Calculated properties

compound	symmetry	theory	result
NbSeF	P63mc	r2SCAN	total magnetic moment 0.00 μB/formula unit
Rb2Pa2PuSe6	C2/m	r2SCAN+rVV10	net magnetic moment 8.00 μB/formula unit
CoTaSi	P-62m	r2SCAN+rVV10	total spin moment per formula unit 0.62 μB
Co5Ca2Si4	Fmmm	r2SCAN	total magnetic moment 0.00 μB per formula unit